Simulation summary

formula & symmetry & method & result \\
\hline
tetragonal ZrCl4 & I-42m & r²SCAN+D3(BJ) & conventional cell volume 313.8 Å³; number of formula units Z 2 \\
rhombohedral Na4Pu3ZrS8 & R-3m & r2SCAN & conventional cell volume (hexagonal axes, Z = 3) 1101 Å³ \\
tetragonal Y3Au2In & P4/mmm & MS-B86bl & conventional cell volume 146.2 Å³; number of formula units Z 1 \\
tetragonal Rh2ZnIn & P4/mmm & PET-OMat-S (machine-learned potential) & conventional cell volume (Z = 1) 61.38 Å³; volume per atom 15.34 Å³ \\
orthorhombic SrCd2S3 & Cmmm & PBEsol & conventional cell volume (12 atoms) 302.7 Å³ \\
cubic Fe7Ni & Im-3m & PBE & conventional cell volume (Z = 2) 184.9 Å³ \\
hexagonal TbCoCd4 & P-62m & PBE & conventional cell volume 379.3 Å³; number of formula units Z 3 \\
monoclinic Ga4Se3S2 & C2/m & MACE-MPA-0 (machine-learned potential) & conventional cell volume (18 atoms) 388.2 Å³ \\